First-principles data

Calculations on Ca2Ni [Pnma] with PET-OMat-S (machine-learned potential) yield a unit-cell volume of 342.8 Å³ and a number of atoms in the cell of 12.